PBEsol run on ZnScRbBr3Cl3 (#1) finished: volume = 31.0 Å³ per atom